Calculated properties

With r2SCAN+rVV10, we obtain for C<sub>8</sub>H<sub>13</sub>Br<sub>2</sub>NO<sub>4</sub> [P2<sub>1</sub>, No. 4] an elastic constant C<sub>46</sub> of -0.2 GPa.
Calculations on Ga<sub>7</sub>Fe<sub>9</sub>O<sub>24</sub> [P1, No. 1] with r2SCAN+U yield an elastic constant C<sub>24</sub> of 0.4 GPa, an elastic constant C<sub>25</sub> of -3.5 GPa, an elastic constant C<sub>26</sub> of -1.4 GPa, an elastic constant C<sub>34</sub> of -1.2 GPa, an elastic constant C<sub>35</sub> of -1.2 GPa and an elastic constant C<sub>36</sub> of -1.2 GPa.
With r2SCAN, we obtain for Ir4Zn2InSn [P4/mmm] an elastic constant C<sub>11</sub> of 341 GPa, an elastic constant C<sub>12</sub> of 139 GPa, an elastic constant C<sub>13</sub> of 176 GPa, an elastic constant C<sub>33</sub> of 299 GPa, an elastic constant C<sub>44</sub> of 100 GPa and an elastic constant C<sub>66</sub> of 62.5 GPa.
Calculations on ZrEr<sub>2</sub>S<sub>5</sub> [Pnma, No. 62] with r2SCAN yield an elastic constant C<sub>44</sub> of 51.9 GPa, an elastic constant C<sub>55</sub> of 55.7 GPa and an elastic constant C<sub>66</sub> of 48.9 GPa.
With r2SCAN, we obtain for Al<sub>2</sub>Ca<sub>4</sub>Si<sub>2</sub>O<sub>11</sub> [C2, No. 5] an elastic constant C<sub>11</sub> of 272 GPa, an elastic constant C<sub>12</sub> of 111 GPa, an elastic constant C<sub>13</sub> of 60.6 GPa, an elastic constant C<sub>22</sub> of 287 GPa, an elastic constant C<sub>23</sub> of 64.4 GPa and an elastic constant C<sub>33</sub> of 351 GPa.
Calculations on Ir<sub>4</sub>EuB<sub>4</sub> [P4<sub>2</sub>/n, No. 86] with r2SCAN yield an elastic constant C<sub>11</sub> of 312 GPa, an elastic constant C<sub>12</sub> of 168 GPa, an elastic constant C<sub>13</sub> of 203 GPa, an elastic constant C<sub>33</sub> of 384 GPa, an elastic constant C<sub>44</sub> of 88.1 GPa and an elastic constant C<sub>66</sub> of 99.9 GPa.
With r2SCAN+U, we obtain for Co<sub>2</sub>Gd<sub>2</sub>SrO<sub>7</sub> [P2<sub>1</sub>, No. 4] an elastic constant C<sub>11</sub> of 204 GPa, an elastic constant C<sub>12</sub> of 122 GPa, an elastic constant C<sub>13</sub> of 126 GPa, an elastic constant C<sub>22</sub> of 214 GPa, an elastic constant C<sub>23</sub> of 127 GPa and an elastic constant C<sub>33</sub> of 226 GPa.
With r2SCAN+rVV10, we obtain for Na<sub>4</sub>Ge<sub>2</sub>Te<sub>5</sub> [P-1, No. 2] an elastic constant C<sub>45</sub> of -1.2 GPa, an elastic constant C<sub>46</sub> of -0.6 GPa and an elastic constant C<sub>56</sub> of 0.5 GPa.
Calculations on CaSr<sub>3</sub>Se<sub>4</sub> [Cmmm, No. 65] with r2SCAN+rVV10 yield an elastic constant C<sub>11</sub> of 88.8 GPa, an elastic constant C<sub>12</sub> of 15.9 GPa, an elastic constant C<sub>13</sub> of 40.2 GPa, an elastic constant C<sub>22</sub> of 113 GPa, an elastic constant C<sub>23</sub> of 16.1 GPa and an elastic constant C<sub>33</sub> of 88.3 GPa.
With r2SCAN, we obtain for In<sub>3</sub>MgY<sub>2</sub> [Fmmm, No. 69] an elastic constant C<sub>44</sub> of 42.4 GPa, an elastic constant C<sub>55</sub> of 48.5 GPa and an elastic constant C<sub>66</sub> of 44.8 GPa.
With r2SCAN, we obtain for Hf2CrMn3 [R-3m] an elastic constant C<sub>11</sub> of 219 GPa, an elastic constant C<sub>12</sub> of 20.3 GPa, an elastic constant C<sub>13</sub> of 19.8 GPa, an elastic constant C<sub>33</sub> of 191 GPa, an elastic constant C<sub>44</sub> of 76.7 GPa and an elastic constant C<sub>14</sub> of 2.9 GPa.
With r2SCAN+rVV10, we obtain for ZnNaCsS<sub>2</sub> [C2/c, No. 15] (remark: elastically unstable) an elastic constant C<sub>11</sub> of 41.9 GPa, an elastic constant C<sub>12</sub> of 31.5 GPa, an elastic constant C<sub>13</sub> of 22.5 GPa, an elastic constant C<sub>22</sub> of 52.2 GPa, an elastic constant C<sub>23</sub> of 20.1 GPa and an elastic constant C<sub>33</sub> of 64.0 GPa.
Calculations on Cu<sub>3</sub>Te<sub>4</sub> [C2/m, No. 12] with r2SCAN+rVV10 yield an elastic constant C<sub>11</sub> of 41.1 GPa, an elastic constant C<sub>12</sub> of 18.4 GPa, an elastic constant C<sub>13</sub> of 13.7 GPa, an elastic constant C<sub>22</sub> of 94.6 GPa, an elastic constant C<sub>23</sub> of 24.7 GPa and an elastic constant C<sub>33</sub> of 65.6 GPa.
Calculations on PdMgLaGe<sub>2</sub> [I-4m2, No. 119] with r2SCAN yield an elastic constant C<sub>11</sub> of 153 GPa, an elastic constant C<sub>12</sub> of 57.8 GPa, an elastic constant C<sub>13</sub> of 60.2 GPa, an elastic constant C<sub>33</sub> of 153 GPa, an elastic constant C<sub>44</sub> of 66.0 GPa and an elastic constant C<sub>66</sub> of 51.1 GPa.
With r2SCAN+rVV10, we obtain for SrMn2Sb2 [P-3m1] an elastic constant C<sub>11</sub> of 85.0 GPa, an elastic constant C<sub>12</sub> of 27.9 GPa, an elastic constant C<sub>13</sub> of 27.3 GPa, an elastic constant C<sub>33</sub> of 82.1 GPa, an elastic constant C<sub>44</sub> of 29.4 GPa and an elastic constant C<sub>14</sub> of 9.7 GPa.
With r2SCAN, we obtain for HfNi2Si3 [I4/mmm] an elastic constant C<sub>11</sub> of 299 GPa, an elastic constant C<sub>12</sub> of 85.1 GPa, an elastic constant C<sub>13</sub> of 124 GPa, an elastic constant C<sub>33</sub> of 355 GPa, an elastic constant C<sub>44</sub> of 118 GPa and an elastic constant C<sub>66</sub> of 82.0 GPa.
With r2SCAN, we obtain for ScPtAgO<sub>4</sub> [Imma, No. 74] an elastic constant C<sub>44</sub> of 31.2 GPa, an elastic constant C<sub>55</sub> of 39.1 GPa and an elastic constant C<sub>66</sub> of 21.1 GPa.
With r2SCAN, we obtain for SnIr<sub>4</sub>Sc<sub>5</sub> [P4/mmm, No. 123] an elastic constant C<sub>11</sub> of 262 GPa, an elastic constant C<sub>12</sub> of 69.3 GPa, an elastic constant C<sub>13</sub> of 81.2 GPa, an elastic constant C<sub>33</sub> of 203 GPa, an elastic constant C<sub>44</sub> of 45.9 GPa and an elastic constant C<sub>66</sub> of 60.0 GPa.
Calculations on SnMg<sub>8</sub> [I4/mmm, No. 139] with r2SCAN yield an elastic constant C<sub>11</sub> of 72.4 GPa, an elastic constant C<sub>12</sub> of 26.1 GPa, an elastic constant C<sub>13</sub> of 28.2 GPa, an elastic constant C<sub>33</sub> of 71.5 GPa, an elastic constant C<sub>44</sub> of 24.0 GPa and an elastic constant C<sub>66</sub> of 16.8 GPa.
With r2SCAN+U, we obtain for MnBaF<sub>5</sub> [P2<sub>1</sub>2<sub>1</sub>2<sub>1</sub>, No. 19] an elastic constant C<sub>11</sub> of 49.6 GPa, an elastic constant C<sub>12</sub> of 38.3 GPa, an elastic constant C<sub>13</sub> of 28.5 GPa, an elastic constant C<sub>22</sub> of 71.7 GPa, an elastic constant C<sub>23</sub> of 41.0 GPa and an elastic constant C<sub>33</sub> of 116 GPa.
Calculations on Zn<sub>16</sub>MgSc<sub>2</sub> [R3m, No. 160] with r2SCAN yield an elastic constant C<sub>11</sub> of 172 GPa, an elastic constant C<sub>12</sub> of 54.4 GPa, an elastic constant C<sub>13</sub> of 53.3 GPa, an elastic constant C<sub>33</sub> of 175 GPa, an elastic constant C<sub>44</sub> of 51.6 GPa and an elastic constant C<sub>14</sub> of -5.1 GPa.
With r2SCAN, we obtain for YInP<sub>2</sub>O<sub>8</sub> [I-4m2, No. 119] an elastic constant C<sub>11</sub> of 262 GPa, an elastic constant C<sub>12</sub> of 33.0 GPa, an elastic constant C<sub>13</sub> of 114 GPa, an elastic constant C<sub>33</sub> of 391 GPa, an elastic constant C<sub>44</sub> of 75.0 GPa and an elastic constant C<sub>66</sub> of 20.5 GPa.
With r2SCAN, we obtain for Al<sub>3</sub>PtY<sub>3</sub> [C2/m, No. 12] an elastic constant C<sub>11</sub> of 132 GPa, an elastic constant C<sub>12</sub> of 51.2 GPa, an elastic constant C<sub>13</sub> of 42.7 GPa, an elastic constant C<sub>22</sub> of 119 GPa, an elastic constant C<sub>23</sub> of 70.7 GPa and an elastic constant C<sub>33</sub> of 117 GPa.
Calculations on TiCu2 [Cmcm] with r2SCAN yield an elastic constant C<sub>44</sub> of 20.6 GPa, an elastic constant C<sub>55</sub> of 64.0 GPa and an elastic constant C<sub>66</sub> of 66.6 GPa.
Calculations on AlCo<sub>4</sub>Fe [C2/m, No. 12] with r2SCAN yield an elastic constant C<sub>44</sub> of 153 GPa, an elastic constant C<sub>55</sub> of 117 GPa, an elastic constant C<sub>66</sub> of 157 GPa, an elastic constant C<sub>15</sub> of -43.9 GPa, an elastic constant C<sub>25</sub> of 0.4 GPa and an elastic constant C<sub>35</sub> of 50.6 GPa.
Calculations on VSrHTeO<sub>6</sub> [P2<sub>1</sub>/c, No. 14] with r2SCAN yield an elastic constant C<sub>44</sub> of 25.8 GPa, an elastic constant C<sub>55</sub> of 24.6 GPa, an elastic constant C<sub>66</sub> of 24.1 GPa, an elastic constant C<sub>15</sub> of -2.0 GPa, an elastic constant C<sub>25</sub> of 5.6 GPa and an elastic constant C<sub>35</sub> of -2.3 GPa.
Calculations on CuPd<sub>3</sub>Ca<sub>2</sub> [R-3m, No. 166] with r2SCAN yield an elastic constant C<sub>11</sub> of 161 GPa, an elastic constant C<sub>12</sub> of 71.3 GPa, an elastic constant C<sub>13</sub> of 62.4 GPa, an elastic constant C<sub>33</sub> of 166 GPa, an elastic constant C<sub>44</sub> of 31.4 GPa and an elastic constant C<sub>14</sub> of 6.9 GPa.
Calculations on SrPdCu [P-6m2] with r2SCAN yield an elastic constant C<sub>11</sub> of 114 GPa, an elastic constant C<sub>12</sub> of 64.4 GPa, an elastic constant C<sub>13</sub> of 37.4 GPa, an elastic constant C<sub>33</sub> of 70.4 GPa and an elastic constant C<sub>44</sub> of 25.6 GPa.
With r2SCAN, we obtain for Bi3InMo2O12 [C2/c] an elastic constant C<sub>46</sub> of -1.3 GPa.
Calculations on CoWP<sub>2</sub> [P6<sub>3</sub>/mmc, No. 194] with r2SCAN yield an elastic constant C<sub>11</sub> of 373 GPa, an elastic constant C<sub>12</sub> of 144 GPa, an elastic constant C<sub>13</sub> of 151 GPa, an elastic constant C<sub>33</sub> of 434 GPa and an elastic constant C<sub>44</sub> of 166 GPa.
Calculations on Pt<sub>2</sub>La<sub>3</sub> [R-3, No. 148] with r2SCAN yield an elastic constant C<sub>15</sub> of 0.8 GPa.
With r2SCAN, we obtain for Sr<sub>3</sub>GeN<sub>3</sub> [R-3, No. 148] an elastic constant C<sub>11</sub> of 134 GPa, an elastic constant C<sub>12</sub> of 44.0 GPa, an elastic constant C<sub>13</sub> of 42.8 GPa, an elastic constant C<sub>33</sub> of 106 GPa, an elastic constant C<sub>44</sub> of 44.1 GPa and an elastic constant C<sub>14</sub> of -5.9 GPa.